compound & symmetry & system & method & remark & result \\
\hline
a-Al$_{42.86}$N$_{14.29}$O$_{42.86}$ & - & $\mathrm{P_{Al}}$, mean across sites & r2SCAN & the same calculation in HSE06 failed its lab check in oxides; a learned potential made the glass & transition level ε(+2/+1) measured from the VBM 2.58 eV; transition level ε(+1/0) measured from the VBM 1.33 eV; transition level ε(0/-1) measured from the VBM 3.66 eV; transition level ε(+2/0) measured from the VBM 1.96 eV \\
BaWO4 & P21/c & interstitial W & DD-RSH-CAM & - & transition level ε(+6/+5) measured from the VBM 3.06 eV; transition level ε(+6/+5) measured down from the CBM 3.48 eV; transition level ε(+1/0) measured from the VBM 4.90 eV; transition level ε(+1/0) measured down from the CBM 1.64 eV; transition level ε(0/-1) measured from the VBM 5.54 eV; transition level ε(0/-1) measured down from the CBM 1.00 eV \\
luzonite-type InGa$_{3}$P$_{4}$ & - & $\mathrm{Mg_{Ga}}$ & HSE06 & - & transition level ε(0/-1) measured from the VBM 0.06 eV; transition level ε(0/-1) measured down from the CBM 1.99 eV \\
cubic Mg$_{2}$Ge & - & $\mathrm{B_{Ge}}$ & r2SCAN with HSE06 band edges & - & transition level ε(0/-1) measured from the VBM 0.02 eV; transition level ε(0/-1) measured down from the CBM 0.49 eV \\
orthorhombic Al$_{5}$As$_{3}$S$_{3}$ & Pmm2 & $\mathrm{S_{As}}$, on the 1c site with fractional coordinates (0.5, 0, 0.26) & HSE06 & - & transition level ε(+1/0) measured from the VBM 2.24 eV; transition level ε(+1/0) measured down from the CBM 0.07 eV; transition level ε(0/-1) measured from the VBM 2.30 eV; transition level ε(0/-1) measured down from the CBM 0.01 eV \\
monoclinic Cs$_{3}$Pr$_{2}$PmS$_{6}$ & C2/m & $\mathrm{Mg_{Pm}}$ & r2SCAN+rVV10 with HSE06 band edges & further charges may be stable; 4f levels left out & transition level ε(+3/+1) measured from the VBM 0.55 eV; transition level ε(+3/+1) measured down from the CBM 2.45 eV; transition level ε(+1/-1) measured from the VBM 0.80 eV; transition level ε(+1/-1) measured down from the CBM 2.20 eV \\
ferroelectric orthorhombic HfO$_{2}$ & - & $\mathrm{Al_{Hf}}$ & r2SCAN with HSE06 band edges & further charges may be stable & transition level ε(+1/-1) measured from the VBM 1.10 eV; transition level ε(+1/-1) measured down from the CBM 4.98 eV \\
K2NiF4-type Ca$_{2}$GeO$_{4}$ & - & $\mathrm{V_{O}}$, on the 4e position, fractional coordinates 0, 0, 0.16 & DD-RSH-CAM & further charges may be stable & transition level ε(+2/0) measured from the VBM 4.29 eV; transition level ε(+2/0) measured down from the CBM 2.35 eV \\
CaMg2As2 & P-3m1 & interstitial Ca & r2SCAN with HSE06 band edges & further charges may be stable & transition level ε(+2/+1) measured from the VBM 1.80 eV; transition level ε(+2/+1) measured down from the CBM 0.11 eV; transition level ε(+1/0) measured from the VBM 1.88 eV; transition level ε(+1/0) measured down from the CBM 0.03 eV \\
orthorhombic Sr(OH)$_{2}$ & Pnma & $\mathrm{Y_{Sr}}$ & r2SCAN with HSE06 band edges & - & transition level ε(+1/0) measured from the VBM 5.66 eV; transition level ε(+1/0) measured down from the CBM 0.26 eV; transition level ε(0/-1) measured from the VBM 5.74 eV; transition level ε(0/-1) measured down from the CBM 0.18 eV \\
Cu2B2SeS3 & C2 & S on B's site & HSE06 & - & transition level ε(-2/-3) measured from the VBM 2.04 eV; transition level ε(-2/-3) measured down from the CBM 0.53 eV \\
tetragonal Hf$_{2}$RuPdBi$_{2}$ & I-42d & $\mathrm{Sn_{Bi}}$ & r2SCAN with HSE06 band edges & - & transition level ε(0/-1) measured from the VBM 0.01 eV; transition level ε(0/-1) measured down from the CBM 0.54 eV \\
YBi(PO4)2 & I-4m2 & Zr on Y's site & r2SCAN with HSE06 band edges & - & transition level ε(+1/0) measured from the VBM 4.47 eV; transition level ε(+1/0) measured down from the CBM 1.77 eV \\
Ga5As3S3 & Pmm2 & As vacancy, site 1c at 0.5 0 0.26 & HSE06 & further charges may be stable & transition level ε(+1/-1) measured from the VBM 0.77 eV; transition level ε(+1/-1) measured down from the CBM 0.94 eV; transition level ε(-1/-3) measured from the VBM 1.48 eV; transition level ε(-1/-3) measured down from the CBM 0.24 eV \\
inverse spinel Mg$_{2}$SnO$_{4}$ & Imma & $\mathrm{Al_{Sn}}$ & r2SCAN with HSE06 band edges & further charges may be stable & transition level ε(0/-1) measured from the VBM 2.01 eV; transition level ε(0/-1) measured down from the CBM 2.46 eV \\
stannite-type Cu$_{2}$CdSnSe$_{4}$ & - & $\mathrm{Cd_{Cu}}$ & r2SCAN with HSE06 band edges & further charges may be stable & transition level ε(+1/0) measured from the VBM 0.60 eV; transition level ε(+1/0) measured down from the CBM 0.00 eV \\
tetragonal Ga$_{2}$SbP & I-42d & $\mathrm{P_{Ga}}$ & r2SCAN with HSE06 band edges & - & transition level ε(+2/+1) measured from the VBM 0.41 eV; transition level ε(+2/+1) measured down from the CBM 1.19 eV; transition level ε(+1/0) measured from the VBM 0.76 eV; transition level ε(+1/0) measured down from the CBM 0.84 eV; transition level ε(0/-1) measured from the VBM 1.25 eV; transition level ε(0/-1) measured down from the CBM 0.34 eV \\
2H-AlN & - & $\mathrm{Hf_{Al}}$–$\mathrm{Zr_{Al}}$ pair & HSE06 & - & transition level ε(+2/+1) measured from the VBM 3.53 eV; transition level ε(+2/+1) measured down from the CBM 2.06 eV; transition level ε(+1/0) measured from the VBM 4.19 eV; transition level ε(+1/0) measured down from the CBM 1.41 eV; transition level ε(0/-1) measured from the VBM 4.93 eV; transition level ε(0/-1) measured down from the CBM 0.67 eV \\
alpha-TeO2 & P41212 & interstitial Te & DD-RSH-CAM & From another starting structure this defect rearranged the whole cell, so a lower form exists, its energies are upper limits, and its levels may be wrong & transition level ε(+4/+2) measured from the VBM 2.30 eV; transition level ε(+4/+2) measured down from the CBM 2.60 eV; transition level ε(+2/0) measured from the VBM 3.36 eV; transition level ε(+2/0) measured down from the CBM 1.55 eV; transition level ε(0/-2) measured from the VBM 3.62 eV; transition level ε(0/-2) measured down from the CBM 1.29 eV \\
hexagonal K$_{2}$HfH$_{6}$ & P-62m & $\mathrm{Ta_{Hf}}$ & r2SCAN with HSE06 band edges & - & transition level ε(+1/0) measured from the VBM 3.97 eV; transition level ε(+1/0) measured down from the CBM 0.91 eV; transition level ε(0/-1) measured from the VBM 4.35 eV; transition level ε(0/-1) measured down from the CBM 0.53 eV \\
monoclinic IrV$_{3}$O$_{9}$ & C2/c & $\mathrm{H_{i}}$ & HSE06 & - & transition level ε(+1/0) measured from the VBM 0.56 eV; transition level ε(+1/0) measured down from the CBM 1.11 eV \\
triclinic PtSi$_{3}$P$_{2}$ & P1 & $\mathrm{Se_{P}}$, position 1a, x/a = 0.44, y/b = 0.68, z/c = 0.33 & HSE06 & further charges may be stable & transition level ε(+1/0) measured from the VBM 1.01 eV; transition level ε(+1/0) measured down from the CBM 0.01 eV \\
olivine-type Mg2SiS4 & Pnma & P on Si's site & DD-RSH-CAM & - & transition level ε(+1/-1) measured from the VBM 3.08 eV; transition level ε(+1/-1) measured down from the CBM 1.71 eV; transition level ε(-1/-3) measured from the VBM 4.18 eV; transition level ε(-1/-3) measured down from the CBM 0.61 eV \\
4H-SiC & - & $\mathrm{As_{Si}}$–$\mathrm{V_{C}}$ pair & r2SCAN & at or just beyond a band edge in HSE06 & transition level ε(-1/-2) measured from the VBM 2.50 eV \\